{"compound": "Mg2RhPt5", "space_group": "Pbam", "method": "DFT (r2SCAN)", "rhodium 4d occupation number per atom": 8.4, "barycentre of the filled part of the Rh 4d band referenced to the Fermi energy [eV]": -2.35, "platinum 5d occupation number per atom": 9.1, "barycentre of the filled part of the Pt 5d band referenced to the Fermi energy [eV]": -3.42}
{"compound": "Tb on AlGaAs2(001)", "method": "DFT (r2SCAN)", "specific interface energy γ_i [J m-2]": -2.83}
{"compound": "MgCd2Se3", "space_group": "Cmc21", "system": "+2% biaxial strain in the (001) plane", "method": "hybrid DFT (HSE06)", "V/N [A^3/atom]": 29}
{"compound": "gadolinium sulfofluoride", "space_group": "P4/nmm", "method": "DFT (r2SCAN)", "V_zz at the Gd nucleus [×10²¹ V/m²]": 3.41, "gadolinium electric field gradient (EFG) asymmetry parameter": 0.01, "absolute value of eQV_zz/h at the gadolinium nucleus [MHz]": 105, "highest NQR transition frequency for Gd [MHz]": 52.4, "V_zz at the S nucleus [×10²¹ V/m²]": -2.69, "sulfur electric field gradient (EFG) asymmetry parameter": 0.00}
{"compound": "alpha-PbO2-type magnesium difluoride", "system": "native magnesium interstitial", "method": "hybrid DFT (HSE06)", "remark": "further charges may be stable", "charge-state transition level (2+/+) referenced to the VBM [eV]": 8.41, "charge-state transition level (2+/+) under the CBM [eV]": 1.25}
{"compound": "FeCo3Pt", "space_group": "P2_1/m", "system": "ε_biax = -1.5% in the (001) plane", "method": "PET-OMat-S (machine-learned potential)", "V/N [A^3/atom]": 12}
{"compound": "C4H7ClN2Na2O4S", "space_group": "Imma", "system": "missing nitrogen atom, Δμ from equilibrium with the host's decomposition products", "method": "r2SCAN+rVV10 with HSE06 band edges", "formation energy at the VBM for charge state +1 [eV]": 1.84, "formation energy at the VBM for charge state 0 [eV]": 3.05, "formation energy at the VBM for charge state -1 [eV]": 5.82}
{"compound": "BaLaS2F", "space_group": "P4/nmm", "system": "+1% biaxial strain in the (100) plane", "method": "DFT (r2SCAN)", "lowest zone-center optical phonon frequency (negative if imaginary) [cm^-1]": 14.87}
{"compound": "Ca8Zn2Al", "space_group": "Immm", "method": "DFT (r2SCAN)", "real permittivity ε′ at 633 nm": -8.7, "Im(ε) at 633 nm": 8.4}
{"compound": "Cs2LuF5", "space_group": "C2/m", "method": "DFT (r2SCAN)", "root-mean-square displacement of Cs along one axis at 0 K [Å]": 0.047, "root-mean-square displacement of Lu along one axis at 0 K [Å]": 0.035, "root-mean-square displacement of F along one axis at 0 K [Å]": 0.076}
{"compound": "Rh7Ga", "space_group": "Fm-3m", "system": "tin substitutional on gallium, 1 in every 4 substituted", "method": "SOGGA11", "energy of substitution [eV]": 0.1}
{"compound": "tetragonal yttrium digermanate", "method": "DFT (r2SCAN)", "average linear thermal expansion coefficient at 300 K [ppm/°C]": 4.1, "mean coefficient of linear thermal expansion from 300 to 1000 K [ppm/°C]": 5.3, "full-QHA average linear expansion coefficient α at 300 K [ppm/°C]": 4.1, "mode-averaged Grüneisen parameter ⟨γ⟩ at T = 300 K": 0.75, "(∂P/∂T)_V at 300 K [MPa/K]": 1.8, "ΔV_ZP/V_static [% of volume]": 0.57}
{"compound": "Pd on SiGe(001)", "method": "DFT (r2SCAN)", "specific interface energy γ_i [J m-2]": -3.49}
{"compound": "KNaMnSe3", "space_group": "P-1", "method": "r2SCAN+rVV10", "DOS(E_F) [per eV per atom]": 0.22}
{"compound": "BaY2Te4", "space_group": "Pnma", "system": "zirconium substitutional on yttrium, Wyck. 4c, x/a = 0.08, y/b = 0.25, z/c = 0.9", "method": "r2SCAN+rVV10 with HSE06 band edges", "remark": "further charges may be stable", "ZPL position for hole capture by a center of charge 0 [eV]": 1.10, "relaxation energy E_rel (hole capture, initial charge 0) [eV]": 0.18, "average vibrational quantum for hole capture by a center of charge 0 [meV]": 18, "lower bound to the Huang-Rhys S factor for hole capture at a centre in charge state 0": 9.8, "classical hole capture barrier (q = 0) [eV]": 1.20, "luminescence band maximum for radiative capture of a hole by the defect with charge 0 [eV]": 0.92}
{"compound": "CrMnIrAl", "space_group": "F-43m", "method": "DFT (r2SCAN)", "Drude plasma energy ħΩ_p [eV]": 3.82, "rms Fermi velocity ⟨v_F²⟩^(1/2) [×10⁵ m/s]": 4.19, "figure of merit ρ_0λ [×10⁻¹⁶ Ω m²]": 15.7, "degree of spin polarization of the current [%]": 94}